tetragonal Tb2InGe2 (P4/mbm, no. 127); r²SCAN; formation energy relative to the convex hull: 0.0 meV atom⁻¹; N(EF): 0.44 per eV per atom; bare linear specific-heat coefficient γb: 5.15 mJ/(mol K²); ρ: 8.42 g/cc
tetragonal BaCa2RhIn (P4/mmm, no. 123); r²SCAN; formation energy relative to the convex hull: 53 meV atom⁻¹; cohesive energy of the solid: 3.21 eV/atom; N(EF): 0.48 per eV per atom; bare linear specific-heat coefficient γb: 5.60 mJ/(mol K²); ρ: 4.50 g/cc